DFT results

Ba-Mg-Ag compound Ba<sub>2</sub>Mg<sub>3</sub>Ag (space group R-3m, No. 166) | DFT (r2SCAN) | density of states within about 0.2 eV of the Fermi level 0.895 states/eV per atom | Drude plasma energy (mean over directions) 3.187 eV | Drude plasma energy (in the basal plane) 3.062 eV | Drude plasma energy (along c) 3.422 eV | resistivity times mean free path, ρλ (mean over directions) 21.01 10⁻¹⁶ Ω m² | resistivity times mean free path, ρλ (in the basal plane) 23.45 10⁻¹⁶ Ω m²
Mg<sub>3</sub>ZnO<sub>4</sub> (magnesium zinc oxide) (space group R-3m, No. 166) | DFT (r2SCAN) | field gradient Vzz (Zn) -0.54 ×10²¹ V/m² | field gradient's asymmetry (Zn) 0.00 | quadrupole coupling size (Zn) 1.59 MHz | highest NQR line (Zn) 0.478 MHz
CsN<sub>3</sub>(100) on a hexagonal ZnS(10-10) [4H polytype] substrate | r2SCAN+rVV10 | work of separation 0.619 J/m² | shortest distance across 2.02 Å | interface dipole -2.04 eV
Al<sub>2</sub>LiTe<sub>3</sub>I (space group Cm, No. 8) | r2SCAN+rVV10 | magnetic moment 0.00 μB/atom
CsCl-type PdYb | DFT (r2SCAN) | mean Bader basin volume (Yb) 15.9 Å³ | mean Bader basin volume (Pd) 25.8 Å³
wurtzite MgTe (space group P63mc), Nd on Mg's site | r2SCAN+rVV10 with HSE06 band edges (remark: further charges may be stable; 4f levels left out) | transition level above valence band (+1/0) 2.44 eV | transition level below conduction band (+1/0) 0.94 eV
amorphous 50ZrO<sub>2</sub>·43TiO<sub>2</sub>·7BaO | DFT (r2SCAN) (remark: a learned potential made the glass) | static dielectric constant 26.1
TeO3 (space group C2/m), (001) surface, ending in 3 O over 2 Te | r2SCAN+rVV10 | cleavage energy 18.4 meV/Å² | tensile surface stress averaged over directions 0.1 N/m
Zn<sub>26</sub>GeS<sub>27</sub> (space group F-43m, No. 216) | r2SCANh | magnetic moment 0.00 μB/atom
AgAlSe<sub>2</sub>(101) on a BaSnO<sub>3</sub>(110) substrate | r2SCAN+rVV10 | work of separation 1.48 J/m² | shortest distance across 1.75 Å | interface dipole 0.900 eV
CB4Cl6O (space group R3m), at 0.5 GPa | GLLB-SC (remark: doubtful) | hole mass (harmonic mean over directions) 4.716 m_e
WO<sub>2</sub>F<sub>2</sub> (space group Pmc2<sub>1</sub>, No. 26) | r2SCAN and r2SCAN+rVV10 (remark: has imaginary modes) | static dielectric constant 5.6
3R-InSe | HSE06+D3 | calculated band gap 1.22 eV [experiment: band gap = 1.32 eV (rhombohedral, indirect)]
Co<sub>6</sub>ScGe<sub>4</sub>Si<sub>2</sub> (space group P6/mmm, No. 191), (10-11) facet, 11.2 Å thick layer | DFT (r2SCAN) | density of states within about 0.2 eV of the Fermi level 0.589 states/eV per atom
C<sub>14</sub>H<sub>14</sub>N<sub>2</sub>O<sub>5</sub> (space group P-1, No. 2) | r2SCAN+rVV10 | electron effective mass 6.50 m_e
K<sub>2</sub>BrF<sub>8</sub> (space group C2/m, No. 12) | DFT (r2SCAN) | energy above hull 36 meV/atom | cohesive energy 2.58 eV/atom | density 2.60 g/cm³
β-CdP<sub>2</sub> (space group P4<sub>3</sub>2<sub>1</sub>2, No. 96), Mn<sub>P</sub> | the study of a defect (r2SCAN, against HSE06's band edges) | defect's formation energy in mid-gap, under the growth that favours it 2.28 eV | defect's formation energy in mid-gap on its cheapest site, under the growth that favours it 2.28 eV
SnGeSi<sub>4</sub> (space group P3m1, No. 156) | rMS-RPBEl | volume 23.0 Å³/atom
Mg2In3Sn (space group Fmmm) | DFT (r2SCAN) | plasma frequency 6.48 eV | rms Fermi velocity 10.5 ×10⁵ m/s | resistivity times mean free path 13.2 ×10⁻¹⁶ Ω m² | lowest plasma frequency 5.47 eV | highest plasma frequency 7.53 eV | resistivity times mean free path along best axis 10.3 ×10⁻¹⁶ Ω m²
Y<sub>3</sub>Ge<sub>5</sub>(0001)/Ge(111) contact with Sb dopant atoms on interfacial Ge sites, 1.2 x 10^14 cm^-2 | hybrid DFT (HSE06) (remark: an idealized interface; the same calculation in r2SCAN failed its lab check) | electron barrier 0.10 eV | hole barrier 0.65 eV
NiCrSe4 (space group C2/m) | r2SCAN+rVV10 | elastic constant (C44) 16.8 GPa | elastic constant (C55) 11.9 GPa | elastic constant (C66) 24.7 GPa | elastic constant (C15) -5.5 GPa | elastic constant (C25) -8.5 GPa | elastic constant (C35) -17.9 GPa
MnLi<sub>2</sub>P<sub>2</sub>O<sub>7</sub> (space group P2<sub>1</sub>/c, No. 14) | r2SCAN+U | magnetic moment 0.42 μB/atom
ScTi2TaC4 (space group I4/mmm) | DFT (r2SCAN) | mean Bader basin volume (Sc) 8.3 Å³ | mean Bader basin volume (Ti) 8.2 Å³ | mean Bader basin volume (Ta) 10.7 Å³ | mean Bader basin volume (C) 13.0 Å³
Cd3ZnSeTe3 (space group P3m1) | hybrid DFT (HSE06) | calculated band gap 1.27 eV
Ca<sub>3</sub>IrO<sub>6</sub> (calcium iridium oxide) (space group R-3, No. 148), neutral V<sub>Ir</sub>, lattice site 3a (0 0 0), μ_Ir at the Ir-rich limit | DFT (r2SCAN) | formation energy 9.50 eV
PdAsS (space group P213) | PBEsol+DMFT at 600 K with a fixed double counting, paramagnetic | paramagnet's gap by DMFT 0.0 eV | mass enhancement by DMFT 1.06 | electronic heat capacity coefficient γ by DMFT, per formula unit 3.6 mJ/(mol K²) | largest instantaneous local moment along one axis by DMFT 0.88 μB | paramagnet's largest lasting local moment along one axis by DMFT 0.10 μB
W<sub>3</sub>MoSe<sub>8</sub> (tungsten molybdenum selenide) (space group P-6m2, No. 187) | r2SCAN+rVV10 | percent change of axes for 1 percent of volume (a) 0.12 | percent change of axes for 1 percent of volume (c) 0.76
Mg-Ti-Cu-Zn compound MgTiCu<sub>4</sub>Zn<sub>2</sub> (space group P4/mmm, No. 123) | DFT (r2SCAN) | formation energy -0.12 eV/atom
Mg<sub>2</sub>SiO<sub>4</sub> (space group P-3m1, No. 164), biaxially strained by -0.8% in the (0001) plane | rMS-RPBEl | electron effective mass 0.41 m_e
Rb<sub>5</sub>SmO<sub>4</sub> (rubidium samarium oxide) (space group Pmmn, No. 59) | r2SCAN+rVV10 | hole mass (along a) 2.7 m_e | hole mass (along b) 4.4 m_e | hole mass (along c) 5.2 m_e
GaAlP<sub>2</sub> (gallium aluminum phosphide) (space group P-4m2, No. 115) | DFT (r2SCAN) (remark: signs depend on the cell's orientation) | piezoelectric stress coefficient (e15) 0.07 C/m² | piezoelectric stress coefficient (e31) 0.06 C/m²
GeSe (space group R-3m, No. 166) | r2SCAN+rVV10 | mean phonon frequency (Ge) 141 cm-1 | mean phonon frequency (Se) 136 cm-1